Calculated properties

PET-MAD corrected by r²SCAN, by thermodynamic integration run on trigonal ScHf2N3 in P-3m1 finished: heat of fusion by a potential corrected by DFT = 382.8 kJ/mol, change of volume on melting by a potential corrected by DFT = 27.8 %, melting point = 3381 K
PET-OMat corrected by r²SCAN, by thermodynamic integration run on monoclinic Tb2Mo3Si4 in P2_1/c finished: heat of fusion by a potential corrected by DFT = 402.3 kJ/mol, change of volume on melting by a potential corrected by DFT = 12.1 %, melting point = 2179 K